[PBE against the same mixture] NbNi5Ga4 (P6_3/mmc), compare: mixture: PBE energy relative to the mixture of competing phases = 30 meV/atom